Calculated properties

Au2Mn [I4/mmm, No. 139] / DFT-PBEsol / a-axis resistivity at 300 K: 3.9 μΩ cm / c-axis resistivity at 300 K: 4.0 μΩ cm